First-principles data

tetragonal SrCo2P4 [I4/mmm, No. 139] / PBEsol+DMFT / γ: 12.418 mJ/(mol K²)
monoclinic FeN4 [C2/m, No. 12] / r²SCAN / energy above the hull (EAH): 500 meV per atom / atomisation energy per atom: 4.33 eV/atom / density of states at the Fermi energy: 0.08 per eV per atom / unrenormalized Sommerfeld coefficient γ_0: 0.95 mJ/(mol K²) / volumetric mass density: 3.96 g cm⁻³